{"compound": "orthorhombic La3Y3MgIn2Al3", "space_group": "Imm2, #44", "method": "r2SCAN+SOC", "unit-cell volume (Z = 2) [Å³]": 652.5}
{"compound": "cubic RhSn", "space_group": "Pm-3m, #221", "method": "PET-MAD-S 1.6 (machine-learned potential)", "unit cell volume (Z = 1) [Å³]": 33.76, "volume per atom [Å³]": 16.88}